Computed values

AuIn3Sb2Te2 [P-4m2] / DFT (PBEsol) / cell volume 269.5 Å³ / number of atoms in the cell 8 / volume per atom 33.68 Å³
InB3N2P2 [P-6m2] / rev-vdW-DF2 / cell volume 121.3 Å³ / number of atoms in the cell 8
Pt [I4/mmm] / EAM (force field) / cell volume (2 atoms) 31.14 Å³ / volume per atom 15.57 Å³
BaSrTi2O6 [P4/mmm] / DFT (PBE) / cell volume 126.7 Å³ / number of atoms in the cell 10
YZrCu2 [Amm2] / PET-MAD-S 1.6 (machine-learned potential) / cell volume 156.0 Å³ / number of atoms in the cell 8 / volume per atom 19.49 Å³
In5GaN6 [P31m] / DFT (PBEsol) / cell volume (12 atoms) 176.6 Å³ / volume per atom 14.71 Å³
MgSiN2 [R-3m] / r2SCAN meta-GGA / cell volume (hexagonal axes) 100.4 Å³ / number of atoms in the cell 12 / volume per atom 8.370 Å³
Li2NbTaO6 [R3] / SevenNet-0 (machine-learned potential) / cell volume (hexagonal axes, 30 atoms) 348.1 Å³
Ga2Al2PAs3 [Cm] / r2SCAN meta-GGA / cell volume 354.9 Å³ / number of formula units Z 2
Y3Cd2Ag [P4/mmm] / HISS+SOC / cell volume (Z = 1) 154.3 Å³ / volume per atom 25.71 Å³
SnW(PO4)2 [C2/m] / r2SCAN+U / cell volume 320.6 Å³ / number of atoms in the cell 24
Sn2GeSiO8 [Pmmm] / BLYP / cell volume 138.1 Å³ / number of formula units Z 1
CsNaCd2P2 [P-3m1] / PET-OMat-S (machine-learned potential) / cell volume 169.7 Å³ / number of formula units Z 1
Al6P2AsSb3 [P3m1] / PET-OMAD-S (machine-learned potential) / cell volume (12 atoms) 299.3 Å³
Mg2TaCu [I4/mmm] / r2SCAN+SOC / cell volume 274.5 Å³ / number of atoms in the cell 16
YScNb3C4 [Cm] / DFT (PBEsol) / cell volume (18 atoms) 238.1 Å³